| Formula | Space group | Functional | Result |
|---|---|---|---|
| TiSi29N40 | Pm | r2SCAN meta-GGA | volume of the unit cell (Z = 1) 735.0 Å³ |
| W2Ir3Ru3 | P-3m1 | DFT (PBEsol) | volume of the unit cell (Z = 2) 224.9 Å³ |
| ZrMo<sub>2</sub>O<sub>8</sub> | P-3m1, No. 164 | r2SCAN+rVV10 | volume of the unit cell (11 atoms) 167.9 Å³ |
| Ca6NiP4 | P63mc | r2SCAN meta-GGA | volume of the unit cell 500.3 Å³; number of atoms in the cell 22 |
| cubic InP | F-43m, No. 216 | r2SCANh | volume of the unit cell (Z = 4) 204.7 Å³; volume per atom 25.59 Å³ |
| cubic GeTe | - | SCAN | volume of the unit cell 207.3 Å³; number of formula units Z 4; volume per atom 25.91 Å³ |
| HgZrTa<sub>2</sub>O<sub>8</sub> | Cm, No. 8 | SevenNet-0+D3(BJ) (machine-learned potential) | volume of the unit cell (Z = 2) 322.5 Å³ |
| tetragonal BeAg₂TiO₄ | No. 121 | SevenNet-l3i5 (machine-learned potential) | volume of the unit cell 197.6 Å³; number of atoms in the cell 16; volume per atom 12.35 Å³ |
| Zr<sub>2</sub>N | P4<sub>2</sub>/mnm, No. 136 | DFT (PBEsol) | volume of the unit cell (Z = 2) 94.49 Å³; volume per atom 15.75 Å³ |
| Ga<sub>2</sub>Te<sub>3</sub> | Cc, No. 9 | DFT (PBE) | volume of the unit cell (Z = 4) 664.1 Å³; volume per atom 33.20 Å³ |
| β-TaNO | P2<sub>1</sub>/c, No. 14 | vdW-DF2 | volume of the unit cell (12 atoms) 137.5 Å³; volume per atom 11.46 Å³ |
| ScLuY<sub>2</sub>O<sub>6</sub> | I-42m, No. 121 | DFT (PBEsol) | volume of the unit cell 275.9 Å³; number of formula units Z 2 |